First-principles data

Mo2O3 [R-3c], temperature: 300, grain: 20; r2SCAN+U; share of the heat-carrying phonons' scattering that is by four-phonon collisions at 300 K by the Boltzmann equation in r2SCAN+U: 2.1 %; free path beyond which half of the heat is carried at 300 K by the Boltzmann equation in r2SCAN+U: 103.5 nm